r2SCAN+U run on Sr4FeNbO8 [Cmmm] finished: G = 70.6 GPa, Young's modulus (Y) = 180 GPa, negative ratio of transverse to axial strain = 0.27, density = 5.26 g/cc, bulk modulus = 131 GPa, universal anisotropic index = 0.07
r2SCAN+rVV10 run on AgTiNbO₅ [P1̄, No. 2] finished: ΔHf = -2.59 eV per atom
r2SCAN+rVV10 with HSE06 band edges run on monoclinic zinc pyrovanadate (021)/rhombohedral lanthanum aluminate (112̄0) heterojunction finished: valence band offset (Zn₂V₂O₇ relative to LaAlO₃) = 0.198 eV, conduction band offset (Zn₂V₂O₇ relative to LaAlO₃) = -1.59 eV
r²SCAN run on HfIrGe [P-62m] finished: ħω_p (intraband, unscreened) = 2.65 eV, minimum unscreened ħω_p over polarizations = 2.07 eV, energy of the lowest plasmon mode = 21.32 eV, percentage of solar radiation absorbed by an opaque slab = 51 %, visible light transmission (VLT) through a 10 nm film = 24 %, hyperbolic window width = 0.00 eV
r²SCAN run on MgIrZn [I4mm, No. 107], (110) slab, 4.4-Å-thick slab finished: surface formation energy = 1.45 J/m^2
r2SCAN+rVV10 with HSE06 band edges run on monoclinic niobium diantimonide (201̄)/monoclinic HZO(001) [ferroelectric hafnia (100)] interface (remark: this method failed a lab check: a barrier's change between two metals on one substrate) finished: Schottky barrier height for electrons = 1.85 eV, Schottky barrier height for holes = 3.87 eV
DFT-LDA run on Ba₂SrInC [P4/mmm, No. 123], using the Ba₂SrInO cell parameters finished: average DOS within approximately ±0.2 eV of the Fermi level = 1.608 states/eV per atom
PBEsol0 run on BaMgPO₄F [C2/c, No. 15] finished: lowest ω_opt(Γ) (< 0 if imaginary) = 39.30 1/cm
r²SCAN run on Ba2La2NbAs5 [C2] finished: density = 5.62 g/cc, decomposition energy ΔEd (compound minus competing phases) = 158 meV atom⁻¹, cohesive energy Ec = 4.53 eV per atom
r²SCAN run on AgCrSnSe₃ [Cmcm, No. 63] finished: electron effective mass along [100] = 1.6 m₀, electron effective mass along [001] = 1.8 m₀, b-axis electron effective mass = 3.3 m₀
r2SCAN+SOC run on Mg2AgGaTe4 [I-42m], +4.5% uniaxial strain along [001] finished: strain energy = 5.436 meV atom⁻¹, σ_uniaxial (tensile > 0) = 1.279 GPa
r²SCAN run on BaSrZnIn [F4̄3m, No. 216] finished: Ba 5d contribution to N(EF) in states per eV per Ba atom = 0.74, Sr 4d contribution to N(EF) in states per eV per Sr atom = 0.55, Zn 3d contribution to N(EF) in states per eV per Zn atom = 0.007, In 5s contribution to N(EF) in states per eV per In atom = 0.030, In 5p contribution to N(EF) in states per eV per In atom = 1.79
r²SCAN run on Ca2NiCu3Sn4 [P-4m2] finished: nearest-neighbour bond length d(Cu–Sn) = 2.54 Å, nearest-neighbour bond length d(Ni–Sn) = 2.55 Å, nearest-neighbour bond length d(Ca–Ni) = 3.33 Å
r²SCAN run on chantalite (CaAl₂SiO₄(OH)₄) finished: max. phonon frequency = 3779 1/cm, highest longitudinal-optic mode frequency at the Brillouin zone centre = 3778 1/cm, first moment of the normalized phonon density of states = 776 1/cm, ΘD from the first moment of the phonon DOS = 1488 K, width of the largest phonon bandgap = 2686 1/cm, vibrational zero-point energy = 144.3 meV atom⁻¹
r2SCAN + SOC run on Cu₂ZnSiSe₃S [Cm, No. 8] (remark: The undoped crystal's own electrons and holes change the coefficient by 10 μV/K or more up to 10¹⁸ per cm³ at 900 K, and the second set's often at heavier doping and lower temperature too. Those values hang on the gap, and on giving electrons and holes the same relaxation time. r2SCAN usually makes a gap too narrow. HSE06 gives these bands a gap of 1.75 eV) finished: intrinsic conductivity normalised by the relaxation time τ at 600 K = 0.00030 ×10¹⁸ per Ω m s, intrinsic conductivity normalised by the relaxation time τ at 900 K = 0.015 ×10¹⁸ per Ω m s
r²SCAN run on AlB₃N₄ [P4̄3m, No. 215], at 4 gigapascals (remark: without LO-TO splitting) finished: maximum zone-center phonon frequency (no LO-TO splitting) = 1057 1/cm